First-principles data

HfTi3N4 (#12); MACE-MPA-0 (machine-learned potential); unit-cell volume (16 atoms): 162.7 Å³
TaSi2C3 (#44); PET-OMat-S (machine-learned potential); unit-cell volume (12 atoms): 140.2 Å³
ScPt5S (#123); r2SCAN; unit-cell volume: 111.6 Å³; number of atoms in the cell: 7
InAl3N4 (#8); r2SCAN; unit-cell volume: 185.9 Å³; number of formula units Z: 2